Computed values

[phonons alone in PBEsol, at 300 K] Al2 La1 Si2 (space group P-3m1, #164): electron mean free path λ (300 K) = 9.4 nm